Formula & Space group & Method & Cell volume (10 atoms) [Å³] \\
\hline
GdZr2Pd2 & #139 & r2SCAN meta-GGA & 228.9 \\